Calculated properties

cubic Cd1 Mg3 Se4 in P-43m by r2SCAN and r2SCAN+rVV10 => largest Pockels coefficient 1.50 pm/V, largest n3r 15.3 pm/V, largest n3r over the permittivity along the field 2.10 pm/V, refractive index 2.166
tetragonal Au2 Ca1 O8 Sr4 in I4/mmm by r2SCAN => electron Frohlich coupling 2.90, electron polaron binding 121 meV, electron polaron mass 1.3 m_e, hole Frohlich coupling 4.46, hole polaron binding 192 meV, hole polaron mass 5.3 m_e
Y3RhSi2 in Pnma, (001) surface, ending in Y over Si by r2SCAN => tensile surface stress averaged over directions 1.4 N/m
tetragonal Bi1 Na1 O1 Sr2 in P4/mmm by r2SCAN+rVV10 => electron mass (in the ab plane) 0.29 m_e, electron mass (along c) 0.13 m_e
amorphous As18S82 by r2SCAN with HSE06's shift (remark: a learned potential made the glass; this method failed a lab check: Tauc gap, between like materials) => theoretical Tauc gap 2.277 eV
AgBiS2 in R-3m, interstitial Ag, in the growth that favours it most by r2SCAN with HSE06 band edges => formation energy with Fermi level at valence band top (charge +1) 0.16 eV, formation energy with Fermi level at valence band top (charge 0) 1.26 eV
K2Cu3US5 in Cmcm, at 300 K by r2SCAN (remark: metallic, and in good metals electrons carry most of the heat; the lattice part leaves out scattering by electrons, so may be too high) => lattice thermal conductivity (a) 2.6 W/(m K), lattice thermal conductivity (b) 0.71 W/(m K), lattice thermal conductivity (c) 1.0 W/(m K)
orthorhombic Cs3 Sb2 Y1 in Ibam by HSE06 => theoretical band gap 1.42 eV